Computed values

Task: estimate the r²SCAN result for OsAg3I2F6 (C2/m).
Answer: total magnetic moment per formula unit 0.00 μB

Q: What does r2SCAN+rVV10 give for NbAgK2S4 (Fddd)?
A: The total spin moment is 0.00 μB per formula unit.

Task: estimate the r²SCAN result for TbPo (P-6m2) (remark: 4f moments left out).
Answer: total magnetic moment 0.8 μB/formula unit

Q: What does r²SCAN give for Pt2Ni4Ta3 (I4/mmm)?
A: The net magnetic moment per f.u. is 0.00 μB.

Task: estimate the r²SCAN result for Ga5Ge3 (C2/m).
Answer: net moment 0.00 μB/formula unit

Q: What does PBEsol+SOC give for Zn2SbMn3O8 (R-3m) (remark: not the ground state)?
A: The magnetic moment per formula unit is 13.90 μB.

Task: estimate the r²SCAN result for VBa2O3N (Pnma).
Answer: magnetic moment 0.00 μB/formula unit

Q: What does r²SCAN give for Pt5RbGe2 (P4/mmm) (remark: the magnetic order is undecided)?
A: The net magnetic moment is 0.53 μB per formula unit.

Task: estimate the r²SCAN result for ZrTe2O6 (P41212).
Answer: total magnetic moment 0.00 μB/formula unit

Task: estimate the r²SCAN result for Sc2O2Se (P-3m1).
Answer: net magnetic moment per f.u. 0.00 μB

Q: What does r²SCAN give for Pt3CaSi2 (P6/mmm)?
A: The magnetic moment is 0.00 μB per formula unit.

Task: estimate the GGA-PBE result for PdCo (P-6m2).
Answer: magnetic moment 2.16 μB per formula unit